Simulation summary

Formula  Space group  Method  Result
orthorhombic iodine(III) fluoride  Cmc21  PET-OMat-S+D3(BJ) (machine-learned potential)  volume of the unit cell 293.1 Å³; number of atoms in the cell 16; volume per atom 18.32 Å³
LaYAgAl  P4mm  r2SCAN-L  volume of the conventional unit cell (4 atoms) 102.0 Å³